Within PET-MAD-S 1.6 (machine-learned potential), BaScMg in Imma is found to have a unit cell volume of 413.8 Å³ and a number of formula units Z of 4. Within DFT-r2SCAN, Zr5Sn3S in P63/mcm is found to have a conventional cell volume of 379.8 Å³ and a number of formula units Z of 2. Within r²SCAN+SOC, Ba3Mg3SbAs2H3 in R3 is found to have a conventional cell volume (hexagonal axes, Z = 3) of 851.8 Å³ and a volume per atom of 23.66 Å³. Within DFT-r2SCAN, AgPdNpO6 in C2/c is found to have a volume of the unit cell (Z = 4) of 470.5 Å³. Within DFT-r2SCAN, Al4Sb2O9 in P-3c1 is found to have a conventional cell volume (Z = 2) of 381.6 Å³. Within DFT-r2SCAN, Sr3Pt7In2 in R-3m is found to have a unit cell volume (hexagonal axes) of 735.8 Å³, a number of atoms in the cell of 36 and a volume per atom of 20.44 Å³. Within PET-OMat-S (machine-learned potential), InB3P2Sb2 in R3m is found to have a unit cell volume (hexagonal axes, 24 atoms) of 441.9 Å³. Gd2Te5 in Cmcm was studied in vdW-DF-cx, where its unit cell volume (28 atoms) equals 814.2 Å³ and its volume per atom equals 29.08 Å³. indium vanadate in I4_1/amd was studied in DFT-PBEsol, where its conventional cell volume (Z = 4) equals 292.8 Å³. Within r²SCAN+rVV10, La4Sb2Te in I-42d is found to have a volume of the unit cell of 897.4 Å³, a number of atoms in the cell of 28 and a volume per atom of 32.05 Å³. CaZn2P2 in P-3m1 was studied in vdW-DF2, where its conventional cell volume (5 atoms) equals 104.3 Å³. Ga2O3 in R-3 was studied in DFT-r2SCAN, where its unit cell volume (hexagonal axes, 60 atoms) equals 597.0 Å³ and its volume per atom equals 9.950 Å³.